Simulation summary

Mg₂In in Pnma was studied in r²SCAN, where its average Bader volume of Mg equals 9.5 Å³ and its average Bader volume of In equals 48.4 Å³.

Within r²SCAN, Zr₂RuAu in P4/mmm is found to have an average Bader volume of Zr of 14.0 Å³, an average Bader volume of Ru of 22.1 Å³ and an average Bader volume of Au of 24.5 Å³.

Within r²SCAN, Rb₂PbHgO₄ in C2 is found to have an average Bader volume of Rb of 24.8 Å³, an average Bader volume of Pb of 19.3 Å³, an average Bader volume of Hg of 22.6 Å³ and an average Bader volume of O of 16.6 Å³.

Within r²SCAN, Cu3Si2 in R-3m is found to have an average Bader volume of Cu of 11.7 Å³ and an average Bader volume of Si of 13.0 Å³.

CrRh₆Al₅ in Immm was studied in r²SCAN, where its average Bader volume of Cr equals 9.8 Å³, its average Bader volume of Rh equals 20.7 Å³ and its average Bader volume of Al equals 5.2 Å³.

Within r²SCAN, Ti₈WSb₂ in Immm is found to have an average Bader volume of Ti of 13.4 Å³, an average Bader volume of W of 29.5 Å³ and an average Bader volume of Sb of 30.5 Å³.

C15H13Cl3LuN3O in P-1 was studied in r2SCAN+rVV10, where its average Bader volume of N equals 13.9 Å³, its average Bader volume of H equals 5.3 Å³, its average Bader volume of Lu equals 12.7 Å³, its average Bader volume of C equals 10.1 Å³, its average Bader volume of O equals 15.2 Å³ and its average Bader volume of Cl equals 33.7 Å³.

Os2B3 in P63/mmc was studied in r²SCAN, where its average Bader volume of Os equals 14.0 Å³ and its average Bader volume of B equals 6.6 Å³.